r²SCAN predicts that the yttrium copper germanide Y₂Cu₂Ge₃ [No. 63] has a bulk modulus of 102 GPa.